Calculated properties

PBEsol+DMFT gives Fe3Ta2Zr in P4/mmm, #123 (biaxial ε_∥ = +1.2%, (001) plane) a Sommerfeld coefficient of 38.226 mJ/(mol K²).
r2SCAN+rVV10 gives amorphous In0.49Zn0.26Sn0.25O1.495 (remark: a learned potential made the glass) a vibrational entropy (300 K) of 2.65 k_B per atom and a ZPE of 61.8 meV per atom.
DFT-r2SCAN gives Pt3W in I4/mmm, #139 a hull distance of 54 meV per atom, an E_coh per atom of 6.50 eV atom⁻¹, a DOS(E_F) of 0.67 per eV per atom, a Sommerfeld constant without mass enhancement of 6.32 mJ/(mol K²), a theoretical density of 21.02 g/cm^3 and a ΔE_f with SOC of -0.224 eV atom⁻¹.
DFT-PBEsol gives Zn2CaAs2 in P-3m1, #164 an entropy at 298.15 K of 177.70 J/(mol K).
DFT-r2SCAN predicts that Nb3PTe3 in P63/m, #176 has a hull distance of 43 meV per atom, an E_coh per atom of 4.92 eV atom⁻¹, a DOS(E_F) of 0.39 per eV per atom, a Sommerfeld constant without mass enhancement of 6.44 mJ/(mol K²), a theoretical density of 6.91 g/cm^3 and a ΔE_f with SOC of -0.703 eV atom⁻¹.
r2SCAN+U+rVV10 predicts that MnHgF2 in R-3m, #166 has a hull distance of 156 meV per atom, a DOS(E_F) of 0.013 per eV per atom, a Sommerfeld constant without mass enhancement of 0.12 mJ/(mol K²), a theoretical density of 6.35 g/cm^3 and a ΔE_f with SOC of -2.037 eV atom⁻¹.
DFT-r2SCAN gives Ga3InLa3 in C2/m, #12 a hull distance of 45 meV per atom, an E_coh per atom of 3.94 eV atom⁻¹, a DOS(E_F) of 0.55 per eV per atom, a Sommerfeld constant without mass enhancement of 9.03 mJ/(mol K²) and a theoretical density of 6.51 g/cm^3.
PET-MAD, by thermodynamic integration predicts that Ga2Mg6La in P4/mmm, #123 has a m.p. (universal ML force field) of 957 K, a latent heat of fusion (universal MLIP) of 113.4 kJ/mol and a volume change on fusion calculated with a universal interatomic potential of 3.3 %.
r2SCAN+U gives ZrCrO4 in P2/c, #13 a 50 K vibrational entropy of 3.0 J/(mol K), a 100 K vibrational entropy of 16.2 J/(mol K), a 200 K vibrational entropy of 55.8 J/(mol K), a 298 K vibrational entropy of 94.2 J/(mol K), a 600 K vibrational entropy of 182.4 J/(mol K) and a 1000 K vibrational entropy of 254.4 J/(mol K).
DFT-r2SCAN predicts that Ga5In4Zn in C2, #5 has a hull distance of 61 meV per atom, an E_coh per atom of 2.47 eV atom⁻¹, a DOS(E_F) of 0.42 per eV per atom, a Sommerfeld constant without mass enhancement of 9.8 mJ/(mol K²) and a theoretical density of 6.84 g/cm^3.
DFT-r2SCAN gives MgCa2Sr8 in C2/m, #12 a hull distance of 24 meV per atom, an E_coh per atom of 1.84 eV atom⁻¹, a DOS(E_F) of 0.77 per eV per atom, a Sommerfeld constant without mass enhancement of 20.1 mJ/(mol K²) and a theoretical density of 2.40 g/cm^3.
PBEsol+DMFT predicts that Y3PdZn2 in P4/mmm has a Sommerfeld coefficient of 9.420 mJ/(mol K²).